r2SCAN shifted to the HSE06 gap gives hexagonal lithium cesium molybdate (CsLiMoO4) [P63, no. 173] an E_onset (direct absorption, α = 1/μm) of 6.09 eV, a computed absorption threshold measured from the band-gap energy of 0.00 eV, an E_onset (direct absorption, α = 10/μm) of 6.10 eV, a direct absorption coefficient at 589 nm of 0.00 per μm and a theoretical maximum power conversion efficiency of a 0.5 μm thick solar cell from direct absorption of 0.0 %.

r2SCAN shifted to the HSE06 gap predicts that parahopeite (Zn3(PO4)2·4H2O) has an E_onset (direct absorption, α = 1/μm) of 6.82 eV, a computed absorption threshold measured from the band-gap energy of 0.82 eV, an E_onset (direct absorption, α = 10/μm) of 7.57 eV, a direct absorption coefficient at 589 nm of 0.00 per μm and a theoretical maximum power conversion efficiency of a 0.5 μm thick solar cell from direct absorption of 0.0 %.